Simulation summary

r2SCAN+rVV10 gives La2O7Pd2 in No. 227 a unit-cell volume (Z = 8) of 1150 Å³.
DFT-r2SCAN predicts that Ti4Zr4BiSb3 in Amm2 has a unit-cell volume of 511.8 Å³, a number of formula units Z of 2 and a volume per atom of 21.32 Å³.
DFT-r2SCAN gives NaIn in Fd-3m a unit-cell volume of 392.6 Å³, a number of formula units Z of 8 and a volume per atom of 24.54 Å³.
HSE06+D3 predicts that FLiNa2Te in No. 123 has a unit-cell volume (5 atoms) of 86.60 Å³.
DFT-r2SCAN predicts that Al3As3Si5 in No. 160 has a unit-cell volume (hexagonal axes) of 1428 Å³, a number of formula units Z of 6 and a volume per atom of 21.63 Å³.
DFT-PBEsol predicts that I3InO9 in No. 173 has a unit-cell volume of 407.9 Å³ and a number of formula units Z of 2.
DFT-r2SCAN gives AlN4Sc2Y in No. 6 a unit-cell volume of 109.4 Å³ and a number of atoms in the cell of 8.
DFT-r2SCAN predicts that BNi2Ti in No. 225 has a unit-cell volume (16 atoms) of 165.8 Å³.